r²SCAN+rVV10 gives amorphous B60La22Zr18 oxide (remark: a learned potential made the glass) a density of 4.134 g/cm³, a Young's modulus of 75.207 GPa, a mean coordination of the cations of 4.769, a mean bond length of 1.986 Å and a formation energy of -3.092 eV/atom.
r²SCAN, against HSE06's band edges gives a Mg interstitial defect in Bi2O2(SO4) in C2/c a defect's donor level, below the conduction-band bottom of 1.05 eV and a defect's deepest level, from the nearer band edge of 1.05 eV.
r²SCAN+rVV10 predicts that C16H13BF2O3 in P-1 has a mean electron mass of 5.80 m_e.
r²SCAN+U gives orthorhombic FeAlO3 a mean on site force constant (Fe) of 277 N/m, a mean on site force constant (Al) of 362 N/m and a mean on site force constant (O) of 254 N/m.